Compound & Space group & Theory & Result \\
\hline
Y2BeC2 & I4/mmm & r2SCAN & unit cell volume (Z = 2) 154.5 Å³; volume per atom 15.45 Å³ \\
Hf2OBr5 & I4/mmm & r2SCAN & volume of the unit cell (16 atoms) 509.4 Å³ \\
NiCu6Zn & P4/mmm & PBEsol & unit cell volume (8 atoms) 91.09 Å³ \\
FrRb2PtO2 & Pnnm & r²SCAN+rVV10 & unit-cell volume (12 atoms) 317.8 Å³; volume per atom 26.48 Å³ \\
Mg2Cu3In & P63/mmc & r2SCAN & volume of the unit cell 191.8 Å³; number of atoms in the cell 12; volume per atom 15.98 Å³ \\
LuCoNi3P2 & Pmn21 & PBEsol & volume of the unit cell 169.7 Å³; number of atoms in the cell 14; volume per atom 12.12 Å³ \\
CuAu-ordered Ga2PAs & P-4m2 & PBEsol & volume of the unit cell 85.33 Å³; number of atoms in the cell 4 \\
Ni3Be2Zn & P-3m1 & r2SCAN & conventional cell volume 58.68 Å³; number of formula units Z 1 \\
Cr2FeGe & Ama2 & r2SCAN & volume of the unit cell 212.0 Å³; number of formula units Z 4 \\
Sn2CGe & P3m1 & PBEsol & volume of the unit cell 346.5 Å³; number of atoms in the cell 16; volume per atom 21.66 Å³ \\
InSbO3 & R3m & MACE-MPA-0 (machine-learned potential) & conventional cell volume (hexagonal axes, 15 atoms) 248.4 Å³; volume per atom 16.56 Å³ \\
HgCN2 & R-3m & PET-MAD-S 1.6 (machine-learned potential) & volume of the unit cell (hexagonal axes) 168.2 Å³; number of atoms in the cell 12; volume per atom 14.02 Å³ \\